Calculated properties

r2SCAN gives monoclinic NpBaLi2F8 (C2) a magnetic moment per atom of 0.25 μB/atom. r2SCAN+D3(BJ) gives a sheet of VPt3S3Se5 (Cm) (1 layer) a magnetic moment per atom of 0.08 μB/atom.